DFT results

AM05 gives Fe3Si (Fm-3m) a vL of 6.99 km s⁻¹, a speed of sound (shear) of 3.85 km s⁻¹ and a θ_Debye of 574 K. Measurements on Fe3Si (Fm-3m) find a Debye temperature of 435 K. AM05 gives corundum-type V2O3 (R-3c) a vL of 8.79 km s⁻¹, a speed of sound (shear) of 4.76 km s⁻¹ and a θ_Debye of 745 K. Experimentally, it has a longitudinal speed of sound of 7.517 km/s (α-Al2O3 type (trigonal), single crystal, 273 K, Hill average, ultrasonic pulse), a transverse speed of sound of 4.058 km/s (α-Al2O3 type (trigonal), single crystal, 273 K, Hill average, ultrasonic pulse) and a Debye temperature of 625.2 K (α-Al2O3 type (trigonal), single crystal, 298 K, from elastic constants, from Hill average moduli, ultrasonic pulse).